DFT results

- Ir₅Sn₇ (space group I4mm, tetragonal): r2SCAN vib. free energy (50 K) 24 meV/atom, vib. free energy (100 K) 18 meV/atom, vib. free energy (200 K) -5 meV/atom, vib. free energy (298 K) -40 meV/atom, vib. free energy (600 K) -192 meV/atom, vib. free energy (1000 K) -452 meV/atom
- Ga₃Ni₂Y₂ (space group C2/m, monoclinic): PBEsol D(E) averaged from about 0.2 eV below to about 0.2 eV above E_F 0.712 states/eV per atom
- GeSnSr₂Te₄ (space group P2/m, monoclinic): r²SCAN+rVV10 EFG tensor eigenvalue V_zz for Sn 1.50 ×10²¹ V/m², η of the EFG at Sn 0.02, EFG tensor eigenvalue V_zz for Ge 1.01 ×10²¹ V/m², η of the EFG at Ge 0.12, unsigned quadrupole coupling constant (QCC) of Ge 4.81 MHz, highest pure quadrupole resonance frequency of germanium 0.801 MHz
- GeO₆Se₂ (space group P2₁/c, monoclinic), absolute temperature 300 K: r2SCAN median group velocity of heat-carrying phonons along the direction of lowest thermal conductivity 1.8 km/s, median lifetime of the phonons responsible for heat conduction along the hardest heat-flow direction 24 ps
- Cs₃ErS₆Y₂ (space group C2/m, monoclinic): r²SCAN+rVV10 shifted to the HSE06 gap (remark: 4f levels left out) direct optical absorption onset E_onset at 1 μm⁻¹ 3.65 eV, calculated absorption onset relative to the band gap 0.61 eV, direct optical absorption onset E_onset at 10 μm⁻¹ 3.81 eV, optical absorption coefficient for vertical transitions at a wavelength of 589 nm 0.00 per μm, ideal solar cell efficiency for a 0.5 μm thick absorber with direct absorption only 0.6 %
- AlCoTiZn (space group F-43m, cubic): r2SCAN plasma frequency 0.84 eV, √⟨v_F²⟩ 2.06 ×10⁵ m/s, figure of merit ρ_0λ 160 ×10⁻¹⁶ Ω m²
- taaffeite (Al₈BeMg₃O₁₆), absolute temperature 600 K: r2SCAN cubic force at classical thermal amplitudes (% of harmonic) 16, 4ph percentage of the scattering rate of heat-carrying modes 4, percentage of κ_lat carried by phonon coherences 14
- CoTa₂V₃ (space group R-3m, rhombohedral): r2SCAN calculated energy gap 0.00 eV
- Al₂AuKSeTe₃ (space group I4₁/acd, tetragonal): r2SCAN volumetric mass density 4.73 g/cm3, cohesive energy of the solid 3.29 eV atom⁻¹
- B₃CrNb (space group Cmcm, orthorhombic): r2SCAN d ln M/d ln V 3.60, bulk modulus B 248 GPa
- Ca3Rh4Sn13 (space group Pm-3n): r2SCAN bulk modulus 80 GPa
- Li4NbO4 (space group I4/m): r2SCAN magnetization M 0.00 Bohr magnetons per atom
- CoCuGe₂Hf₂ (space group P3m1, trigonal): r2SCAN bulk modulus 155 GPa
- Ga₂InTe₃ (space group C2/m, monoclinic), F dopant on a Te site, Wyckoff 4i, at 0.47 0 0.68 in direct coordinates: r²SCAN+rVV10 with HSE06 band edges (remark: further charges may be stable) emission linewidth at 300 K for electron capture by the +1 charge state 0.38 eV
- HfGeS (space group P4/nmm): r2SCAN percent change in lattice parameter a per 1% change in volume 0.33, % change in c per 1% change in cell volume 0.33
- Bi₂SnZn (space group R3m, rhombohedral): PET-MAD-S 1.6 (machine-learned potential) lowest ω_opt(Γ) (< 0 if imaginary) 28.87 cm-1
- MgCdCr4Se8 (space group F-43m): r²SCAN shifted to the HSE06 gap optical absorption coefficient for vertical transitions at a wavelength of 589 nm 2.9 per μm, ideal solar cell efficiency for a 0.5 μm thick absorber with direct absorption only 14.6 %
- AlB₆Nb₂ (space group P6/mmm, hexagonal): r2SCAN volume-specific absorption cross-section σ_abs/V of a small sphere in H₂O (400–700 nm) 14 μm²/μm³, volume-specific absorption cross-section σ_abs/V of a small sphere in H₂O (700–1350 nm) 5.0 μm²/μm³
- SrSi4O9 (space group P21): an optimally tuned hybrid (PBE-based) optimally tuned α_SR 36.3 %, mean-square spread of the Wannier orbital chosen for optimal tuning 1.14 Å²
- monolayer PtSe2 on Ti(11-20): r²SCAN+rVV10 (remark: the sheet didn't stay whole) work per unit area to rigidly separate the interface 6.990 J m⁻², vertical separation d_z at the interface 0.982 Å, work function Φ of the contact 3.285 eV, sheet-induced vacuum level shift 1.947 eV
- orthorhombic epsilon-Ga₂O₃: r2SCAN (remark: signs depend on the cell's orientation) d33 (SHG) 0.41 pm/V, d32 (SHG) -0.24 pm/V, d31 (SHG) -0.22 pm/V
- anatase O₂Ti, shear strain of +1.12% between the [001] and [100] directions: optB88-vdW electron effective mass m* 0.59 m_0 [observed: unstrained O2Ti (anatase, I41/amd): electron mass = 1 m_e (smallest effective mass, slightly oxygen-deficient)]
- β-Si3N4 (space group P63/m), Si vacancy: HSE06 (remark: v_Si(-4) may not be converged; v_Si can rearrange into a lower defect; shallow levels aren't counted) lowest stable net charge -4 e
- CaAgZnIn (space group F-43m): r2SCAN Ca 3d contribution to N(E_F) in states per eV per Ca atom 0.41, Ag 4d contribution to N(E_F) in states per eV per Ag atom 0.036, Zn 3d contribution to N(E_F) in states per eV per Zn atom 0.005, In 5s contribution to N(E_F) in states per eV per In atom 0.024, In 5p contribution to N(E_F) in states per eV per In atom 0.42
- GeRhTe (space group Pbca, orthorhombic), I dopant on a Te site, under the most favorable growth conditions for the defect: r²SCAN with HSE06 band edges (remark: further charges may be stable) formation energy ΔE_f with the Fermi level at the center of the bandgap 1.17 eV
- Ni₄O₉Ta₂ (space group P-3c1, trigonal): r²SCAN+U electron mass m* in the basal (ab) plane 11 m_0, effective electron mass in the c direction 15 m_0
- GaGe₅HfMn₆ (space group P6mm, hexagonal): r2SCAN bulk modulus 144 GPa
- AlB₄H₂₀N (space group Fddd, orthorhombic): r²SCAN+rVV10 E(VB) − E(VB−1) 0.00 eV
- Co₆P₅Sc₃ (space group Pmmn, orthorhombic): r2SCAN ΔE_f -0.95 eV atom⁻¹
- RhNi3Al4 (space group P4/mmm): PBEsol elastic tensor component C33 226.8 GPa, elastic tensor component C44 122.9 GPa, Poisson's ratio ν_H in the Hill approximation 0.327, polycrystalline P-wave velocity 6.461 km/s, isotropic aggregate V_S 3.278 km/s, θ_D from elastic constants 476.0 K
- MnFeGe (space group Pmmn): r2SCAN cell volume per atom 13.4 A^3/atom
- Cs2RuCl2F4 (space group Fmmm): r2SCAN m_e* (DOS) 19 m_0, N_C (300 K) 2e+21 per cm³, E(next same-spin CB) − E(lowest CB) 0.27 eV, hole effective mass 8.4 m_0, m*_DOS,h 7.1 m_0, effective valence band density of states (300 K) 4.7e+20 per cm³